| compound | space group | method | remark | result |
|---|---|---|---|---|
| CuInO2 | I-42d | GGA-PBEsol | - | conventional cell volume (Z = 4) 219.3 Å³ |
| SnPtSSe3 | P3m1 | DFT-LDA | doubtful: it relaxed to a cell whose proportions differ from the given one's by over 8% | volume of the unit cell (6 atoms) 128.5 Å³ |
| Cr4Fe5 | I4/mmm | r²SCAN | - | volume of the conventional unit cell 206.2 Å³; number of atoms in the cell 18; volume per atom 11.45 Å³ |
| HgAsP | R3m | GGA-PBEsol | - | unit cell volume (hexagonal axes, Z = 3) 214.1 Å³ |
| RbNi$_{4}$In$_{6}$ | P$\bar{6}$m2 | SevenNet-l3i5 (machine-learned potential) | - | unit cell volume 222.0 Å³; number of atoms in the cell 11 |
| PbZnSe2 | I-42d | PET-OMAD-S (machine-learned potential) | doubtful: it relaxed to a cell whose proportions differ from the given one's by over 8% | cell volume (16 atoms) 423.4 Å³ |
| SiSSe | Cmmm | HSE06+D3(BJ) | - | cell volume 280.5 Å³; number of formula units Z 4 |
| zinc-blende ZnO | - | DFT-LDA | - | cell volume V (Z = 4) 90.82 Å³; volume per atom 11.35 Å³ |
| η-Mn$_{3}$N$_{2}$ | I4/mmm | r²SCAN | - | unit cell volume 105.8 Å³; number of formula units Z 2 |
| Sr$_{2}$TiTaO$_{6}$ | P4/mmm | SevenNet-0 (machine-learned potential) | - | conventional cell volume 129.5 Å³; number of formula units Z 1 |
| K$_{2}$BaO$_{2}$ | P$\bar{3}$m1 | r²SCAN | - | volume of the conventional unit cell (5 atoms) 106.2 Å³; volume per atom 21.23 Å³ |
| InGa3Al2As6 | P3m1 | WC | - | cell volume 289.8 Å³; number of formula units Z 1 |
| MgTi5 | P-6m2 | GGA-PBEsol | - | conventional cell volume 104.8 Å³; number of atoms in the cell 6 |
| Hf$_{4}$TiSnSi$_{2}$O$_{16}$ | P$\bar{4}$m2 | GGA-PBE | - | cell volume V 284.6 Å³; number of formula units Z 1; volume per atom 11.86 Å³ |
| Gd$_{3}$Zn$_{11}$ | Immm | r²SCAN | - | volume of the unit cell (Z = 2) 495.6 Å³; volume per atom 17.70 Å³ |
| Dy$_{2}$Sc$_{3}$S$_{6}$ | C2/c | r²SCAN | - | unit-cell volume 905.1 Å³; number of atoms in the cell 44; volume per atom 20.57 Å³ |
| C$_{26}$H$_{36}$NiO$_{4}$P$_{2}$ | P$\bar{1}$ | r2SCAN+rVV10 | - | unit cell volume (69 atoms) 633.4 Å³ |
| CuZn2GaTe4 | I-4 | HSE06+D3 | - | cell volume V 429.9 Å³; number of atoms in the cell 16 |
| Sc5SiSe5 | C2/m | MACE-MPA-0 (machine-learned potential) | - | volume of the unit cell (22 atoms) 486.1 Å³ |
| 2H-Au | - | EAM (force field) | - | cell volume (2 atoms) 34.06 Å³ |
| ZrHf2Nb | Pmm2 | r²SCAN | - | volume of the unit cell (Z = 1) 85.84 Å³ |
| MgRu2Ge2 | I4/mmm | optB88-vdW | - | unit cell volume (Z = 2) 176.6 Å³; volume per atom 17.66 Å³ |
| ZnSm$_{2}$Y | P4mm | HISS | - | cell volume V 140.1 Å³; number of atoms in the cell 4 |
| Sr$_{2}$AgGa | P4/mmm | GGA-PBEsol | - | cell volume V 113.4 Å³; number of formula units Z 1 |